When In2SnO5 (Pnma) is calculated with DFT (r2SCAN), the magnetic moment is 0.00 μB per formula unit.